{"formula": "V₆PtGa₅", "sg": "#71", "xc": "r²SCAN", "plasma energy ħω_p [eV]": 3.03, "r.m.s. Fermi speed [×10⁵ m/s]": 3.81, "ρ·λ [×10⁻¹⁶ Ω m²]": 22.0, "lowest plasma frequency ω_p [eV]": 2.81, "maximum plasma energy ħω_p [eV]": 3.28, "ρλ product along the best axis [×10⁻¹⁶ Ω m²]": 18.8}
{"formula": "C₂₆H₃₂N₄O₈Zn", "sg": "#2", "case": "electrons", "xc": "HSE06 + spin-orbit coupling", "thermopower at room temperature for a doping level of 1e+18 cm⁻³ [μV/K]": -683, "thermopower at room temperature for a doping level of 1e+19 cm⁻³ [μV/K]": -485, "thermopower at room temperature for a doping level of 1e+20 cm⁻³ [μV/K]": -286, "thermopower at room temperature for a doping level of 1e+21 cm⁻³ [μV/K]": -96}
{"formula": "HfO₂(001) (Pbca) on a CsCuO(100) (Cmcm) substrate", "xc": "r²SCAN+rVV10", "work of separation per unit area [J m-2]": 0.931, "shortest nearest-neighbour distance across the interface [Å]": 2.02, "potential step due to the interface dipole [eV]": 2.56}
{"formula": "Cu₂MnAlSe₄", "sg": "#82", "xc": "r²SCAN", "elastic shear modulus [GPa]": 18.7, "E [GPa]": 51.3, "Poisson's ratio ν": 0.37, "density [g/cm3]": 4.95, "bulk modulus B [GPa]": 65.5, "universal anisotropy factor A_U": 1.2}
{"formula": "Y3Ga on amorphous HfO2", "xc": "r²SCAN with HSE06 band edges", "remark": "a learned potential made the glass; doubtful", "p-type Schottky barrier height [eV]": 4.653}
{"formula": "Sr₂IrPtGa₄", "sg": "#38", "case": "(001) plane strained biaxially by +1.5%, remaining dimensions unchanged", "xc": "r²SCAN", "average nearest-neighbor distance ⟨d_NN⟩ [Å]": 2.705, "distance from iridium to the closest atom in its first coordination shell [Å]": 2.570, "largest Ir–ligand distance in the first coordination shell [Å]": 2.581}
{"formula": "C₁₉H₁₅NO₃S", "sg": "#2", "xc": "r²SCAN+rVV10 shifted to the HSE06 gap", "static refractive index n(0)": 1.97, "ion-clamped dielectric constant": 3.88, "589 nm refractive index": 2.16, "optical anisotropy Δn in the long-wavelength limit": 0.566, "Δn at 589 nm": 0.840, "threshold energy for direct absorption of 1 per micrometer [eV]": 2.50}
{"formula": "CsTlRuCl₆", "sg": "#149", "xc": "r²SCAN+rVV10 shifted to the HSE06 gap", "static refractive index n(0)": 2.50, "ion-clamped dielectric constant": 6.25, "optical anisotropy Δn in the long-wavelength limit": 0.929, "Δn at 589 nm": 1.826, "threshold energy for direct absorption of 1 per micrometer [eV]": 1.45, "computed absorption onset energy minus bandgap [eV]": 0.13}
{"formula": "Hf₄CN₃", "sg": "#164", "xc": "HSE", "computed electronic band gap [eV]": 0.00}
{"formula": "Pt₃AgZn₄", "sg": "#47", "xc": "r²SCAN", "EFG V_zz (Ag) [×10²¹ V/m²]": 1.52}
{"formula": "Al₄PAsSb₂", "sg": "#156", "case": "(112̄0)-oriented surface, film thickness 10.3 Å", "xc": "EV93", "surface electron affinity [eV]": 3.41}
{"formula": "MnN₂F₂", "sg": "#12", "xc": "r²SCAN+rVV10", "remark": "elastically unstable", "second-order elastic constant C44 [GPa]": -0.8, "second-order elastic constant C55 [GPa]": 3.4, "second-order elastic constant C66 [GPa]": 23.3, "second-order elastic constant C15 [GPa]": 1.5, "second-order elastic constant C25 [GPa]": -2.0, "second-order elastic constant C35 [GPa]": -2.1}
{"formula": "Tl₂SnF₆", "sg": "#164", "case": "electrons", "xc": "HSE06 + spin-orbit coupling", "thermopower at room temperature for a doping level of 1e+18 cm⁻³ [μV/K]": -483, "thermopower at room temperature for a doping level of 1e+19 cm⁻³ [μV/K]": -288, "thermopower at room temperature for a doping level of 1e+20 cm⁻³ [μV/K]": -116, "thermopower at room temperature for a doping level of 1e+21 cm⁻³ [μV/K]": -30}
{"formula": "Y₃ZnGa₁₂", "sg": "#123", "xc": "r²SCAN", "mean atoms-in-molecules (AIM) charge on Y [e]": 1.50, "mean atoms-in-molecules (AIM) charge on Zn [e]": 0.10, "mean atoms-in-molecules (AIM) charge on Ga [e]": -0.38}
{"formula": "YPt2Al3", "sg": "P6/mmm", "xc": "GGA-PBEsol", "cell volume per atom [A^3/atom]": 17.2}
{"formula": "Sc₆Rh₇Ga₁₆", "sg": "#225", "xc": "r²SCAN", "PDOS(E_F) of scandium 3d orbitals per eV per atom of Sc": 1.11, "PDOS(E_F) of rhodium 4d orbitals per eV per atom of Rh": 0.51, "PDOS(E_F) of gallium 4s orbitals per eV per atom of Ga": 0.050, "PDOS(E_F) of gallium 4p orbitals per eV per atom of Ga": 0.26}
{"formula": "Ga2Al3N3P2", "sg": "R3m", "case": "Mg substituting for Al (next to 1 N), 1 in 12", "xc": "HSE", "DOS near E_F (about ±0.4 eV) [states/eV per atom]": 0.069}
{"formula": "CsSrZnCl₅", "sg": "#15", "xc": "r²SCAN+rVV10", "cesium 5p occupation number per atom": 6.0, "occupied Cs 5p band center relative to the valence band maximum [eV]": -5.56, "zinc 3d occupation number per atom": 10, "occupied Zn 3d band center relative to the valence band maximum [eV]": -4.53, "chlorine 3p occupation number per atom": 5.8, "occupied Cl 3p band center relative to the valence band maximum [eV]": -0.84}
{"formula": "Sr₂Zn₃(PO₄)₂(TeO₃)₂", "sg": "#14", "xc": "HSE", "ion-clamped dielectric constant": 3.18, "refr. index": 1.78, "linear birefringence": 0.106, "below-bandgap Fresnel reflectance": 0.079, "electronic contribution to the polarizability [Å³ per formula unit]": 31.6}
{"formula": "Mo9O23F8", "sg": "P1", "xc": "r²SCAN+U+rVV10", "E_f [eV/atom]": -2.02}
{"formula": "Rb2Sb2Se3S", "sg": "P1", "case": "Sn on Sb's site, site 1a at 0.73 0.26 0.47", "xc": "HSE", "remark": "further charges may be stable", "transition level ε(+/-) measured from the VBM [eV]": 0.94, "transition level ε(+/-) measured down from the CBM [eV]": 1.20}
{"formula": "CdCr₂SeS₃", "sg": "#44", "xc": "r²SCAN shifted to the HSE06 gap", "static refractive index n(0)": 2.81, "ion-clamped dielectric constant": 7.90, "589 nm refractive index": 3.25, "optical anisotropy Δn in the long-wavelength limit": 0.007, "Δn at 589 nm": 0.033, "threshold energy for direct absorption of 1 per micrometer [eV]": 2.19}
{"formula": "CeMgN₂", "sg": "#62", "xc": "r²SCAN + spin-orbit coupling", "VB spin splitting [meV]": 0.00, "linear-in-k valence-band spin-splitting parameter [eV Å]": 0.00, "spin splitting of the conduction band [meV]": 0.00, "conduction-band spin-splitting coefficient α [eV Å]": 0.00}
{"formula": "RbYS₂(0001) (R3̄m) on a Bi₂Se₃(0001) (R3̄m) substrate", "xc": "r²SCAN+rVV10", "work of separation per unit area [J m-2]": 0.29, "shortest nearest-neighbour distance across the interface [Å]": 3.66}